DFT results

| Compound | Symmetry | Method | Result |
|---|---|---|---|
| CrAsO4 | #63 | r2SCAN+U | conventional cell volume (24 atoms) 266.9 Å³ |
| TiW3 | #10 | rMS-RPBEl | cell volume (Z = 1) 63.18 Å³ |